DFT results

NiCaO3 in I4/mcm, #140
functional: DFT-PBEsol
remark: doubtful
unit cell volume: 200.1 Å³
number of atoms in the cell: 20
volume per atom: 10.01 Å³

KRbO6 in C2/m, #12
functional: SG4
unit cell volume: 282.7 Å³
number of atoms in the cell: 16
volume per atom: 17.67 Å³

SiIn in Fm-3m
functional: revPBE
unit cell volume (Z = 4): 185.6 Å³
volume per atom: 23.20 Å³

Pb3SeTe2 in P-3m1, #164
functional: PET-OMAD-S (machine-learned potential)
unit cell volume: 190.3 Å³
number of atoms in the cell: 6
volume per atom: 31.72 Å³